r²SCANh predicts that PaYTe4 (R-3m) has a net magnetic moment of 0.00 μB/formula unit. HSE06+D3 predicts that NbO2I (Pnma) has a magnetic moment per formula unit of 0.00 μB. DFT (PBEsol) predicts that PbFe7 (I4/mmm) (remark: another spin order may be lower) has a net magnetic moment of 16.26 μB per formula unit. HSE06 hybrid DFT predicts that V3Ti3C4 (P3m1) (remark: another spin order may be lower) has a total spin moment per formula unit of 1.38 μB. DFT (PBE) predicts that monoclinic scheelite VBiO4 has a magnetic moment of 0.00 μB/formula unit. HSE06 hybrid DFT gives TaLuO4 (P2/c) a net moment m per formula unit of 0.00 μB. r2SCAN meta-GGA predicts that Be4ScHo3Si4 (P-3m1) (remark: 4f moments left out) has a net magnetic moment of 0.00 μB per formula unit. r2SCAN meta-GGA predicts that Sn2Na (P4/nmm) has a magnetic moment of 0.00 μB/formula unit. r2SCAN meta-GGA predicts that ZnRhCoGe (F-43m) has a magnetic moment per formula unit of 0.00 μB. r²SCAN+U gives V2SnO5 (C2/c) a net moment per formula unit of 0.00 μB. r2SCAN meta-GGA gives PdHgK2F6 (Fm-3m) a magnetic moment of 0.00 μB per formula unit. r2SCAN meta-GGA predicts that CuLuRaSe3 (P2_1/m) has a total magnetic moment per formula unit of 0.00 μB. r2SCAN meta-GGA gives Mo4Cr3WMn4Ga4 (P-43m) (remark: doubtful; another spin order may be lower) a net magnetic moment of 18.79 μB per formula unit. r2SCAN meta-GGA gives NdLiS2 (Pmma) (remark: 4f moments left out) a net moment of 0.00 μB/formula unit. r2SCAN meta-GGA gives Zn2Pd8Se (P4/mmm) a magnetic moment of 0.00 μB/formula unit. DFT (PBEsol) gives keatite (SiO2) (P43212) a net moment of 0.00 μB/formula unit. PBE0 predicts that In2SiF6 (Fm-3m) has a total magnetic moment of 0.00 μB per formula unit. r2SCAN meta-GGA gives RuRb4O5 (C2) a net moment of 0.00 μB/formula unit. SCAN gives La2O5C (C2/c) a magnetic moment per formula unit of 0.00 μB. r2SCAN meta-GGA predicts that AuS (C2/m) has a magnetic moment of 0.00 μB/formula unit. r2SCAN meta-GGA predicts that SnPt2NiSb2 (P6_3/mmc) has a net moment of 0.00 μB/formula unit. r2SCAN meta-GGA gives Zr2TaMn (P4mm) a magnetic moment of 0.00 μB/formula unit. DFT (PBEsol) predicts that Ag4Mg2Sr (I4/mmm) has a total spin moment of 0.00 μB per formula unit. r2SCAN meta-GGA predicts that CuAl2S4 (P-42m) has a magnetic moment per formula unit of 1.00 μB. DFT (PBE) gives NiAs-type PdTe a magnetic moment of 0.00 μB per formula unit. r²SCAN+U predicts that SrLaFeTaO6 (Pc) has a magnetic moment of 0.00 μB per formula unit. HSE06 hybrid DFT gives AgBaP (P6_3/mmc) a magnetic moment per formula unit of 0.00 μB. r2SCAN meta-GGA gives VCu3TeS3 (R3m) a magnetic moment per formula unit of 0.00 μB. r2SCAN meta-GGA gives Ni7Co5 (Cmmm) a total magnetic moment of 14.25 μB/formula unit. DFT (PBEsol) predicts that Ni8N (Fm-3m) has a total spin moment of 2.27 μB/formula unit. r2SCAN meta-GGA gives GaTlTeS (Fmmm) a net moment m per formula unit of 0.00 μB. r²SCAN+rVV10 predicts that Sn2Mg7Sb2 (Fd-3m) has a total magnetic moment per formula unit of 0.00 μB.